- GeSi7C2 [Cm, No. 8]: DFT-r2SCAN volume of the unit cell 321.7 Å³, number of formula units Z 2